{"compound": "Sr2AgPdAu8", "space_group": "P-6m2", "system": "2 + 2 superlattice", "method": "r2SCAN meta-GGA", "volumetric mass density [g/cm3]": 12.95, "average nearest-neighbor distance ⟨dNN⟩ [Å]": 2.875}
{"compound": "RbAcPtO₃ (rubidium actinium platinum oxide)", "space_group": "C2/m, No. 12", "method": "r2SCAN meta-GGA", "Vzz at the Rb nucleus [×10²¹ V/m²]": -3.57, "quadrupole asymmetry parameter for rubidium": 0.30, "magnitude of CQ(Rb) [MHz]": 11.5, "frequency of the uppermost Rb NQR line [MHz]": 5.85, "Vzz at the Ac nucleus [×10²¹ V/m²]": -11.4, "quadrupole asymmetry parameter for actinium": 0.89}
{"compound": "NbRuPd2", "space_group": "P4/mmm", "method": "r2SCAN meta-GGA", "nearest-neighbour Nb–Ru distance [Å]": 2.71, "minimum Pd–Pd interatomic distance [Å]": 2.71}
{"compound": "C₄Si₃Ti", "space_group": "R3m, No. 160", "method": "PET-OMat-S (machine-learned potential)", "B0 [GPa]": 189}
{"compound": "V₂CoSi (vanadium cobalt silicide)", "space_group": "Ama2, No. 40", "method": "r2SCAN + spin-orbit coupling", "Co orbital magnetic moment (spin quantization axis along a) [μB]": 0.029}
{"compound": "ZnO (zinc oxide)", "system": "Mn_Zn defect, under the most favorable growth conditions for the defect", "method": "r2SCAN with HSE06 band edges", "formation energy in the +3 charge state with the Fermi level at the valence band maximum [eV]": -2.21, "formation energy in the +2 charge state with the Fermi level at the valence band maximum [eV]": -2.06, "formation energy in the 0 charge state with the Fermi level at the valence band maximum [eV]": 0.01}
{"compound": "MoS₃SeW", "space_group": "P6̄m2, No. 187", "method": "r2SCAN meta-GGA", "ordinary refractive index": 3.792, "n (E ∥ c)": 2.412}
{"compound": "C7H8BNO2", "space_group": "P212121", "method": "r2SCAN+rVV10", "magnitude of CQ(N) [MHz]": 2.18, "frequency of the uppermost N NQR line [MHz]": 1.65}